Computed values

tetragonal Sr2Pd3AuAl4 (space group P-4m2, #115) by DFT (r2SCAN) -> avg. Bader charge (Sr) 1.40 e, avg. Bader charge (Pd) -2.15 e, avg. Bader charge (Au) -1.92 e, avg. Bader charge (Al) 1.40 e
orthorhombic Ru2Zn3Sn2 (space group Pnma, #62) by DFT (r2SCAN) -> avg. Bader charge (Ru) -0.72 e, avg. Bader charge (Zn) 0.23 e, avg. Bader charge (Sn) 0.37 e
Na3PuSb2Te6 (space group C2/m) by r²SCAN+rVV10 -> avg. Bader charge (Na) 0.85 e, avg. Bader charge (Pu) 1.60 e, avg. Bader charge (Sb) 0.74 e, avg. Bader charge (Te) -0.94 e
tetragonal Ca2Rh4Ga3Ge (space group P-4m2, #115) by DFT (r2SCAN) -> avg. Bader charge (Ca) 1.45 e, avg. Bader charge (Rh) -0.95 e, avg. Bader charge (Ga) 0.28 e, avg. Bader charge (Ge) 0.09 e
tetragonal Ni4Rh4Cu (space group I4/mmm, #139) by DFT (r2SCAN) -> avg. Bader charge (Ni) 0.13 e, avg. Bader charge (Rh) -0.17 e, avg. Bader charge (Cu) 0.16 e
rhombohedral SnTaV3O12 (space group R3c, #161) by DFT (r2SCAN) -> avg. Bader charge (Sn) 2.73 e, avg. Bader charge (Ta) 3.11 e, avg. Bader charge (V) 2.33 e, avg. Bader charge (O) -1.07 e
orthorhombic CsRb2MgF5 (space group Immm, #71) by DFT (r2SCAN) -> avg. Bader charge (Cs) 0.91 e, avg. Bader charge (Rb) 0.89 e, avg. Bader charge (Mg) 1.79 e, avg. Bader charge (F) -0.89 e
ZnHf3N2 (space group P63/mmc) by DFT (r2SCAN) -> avg. Bader charge (Zn) -1.14 e, avg. Bader charge (Hf) 1.72 e, avg. Bader charge (N) -2.00 e
hexagonal Bi2O3 (space group P6_3mc, #186) by DFT (r2SCAN) -> avg. Bader charge (Bi) 1.88 e, avg. Bader charge (O) -1.25 e
LaZr2F11 (space group Ibam) by DFT (r2SCAN) -> avg. Bader charge (La) 2.45 e, avg. Bader charge (Zr) 2.92 e, avg. Bader charge (F) -0.75 e
Sr5Ag2Ga2 (space group Cmce) by DFT (r2SCAN) -> avg. Bader charge (Sr) 1.27 e, avg. Bader charge (Ag) -1.52 e, avg. Bader charge (Ga) -1.66 e
orthorhombic Pd2Bi (space group Cmcm, #63) by DFT (r2SCAN) -> avg. Bader charge (Pd) -0.27 e, avg. Bader charge (Bi) 0.53 e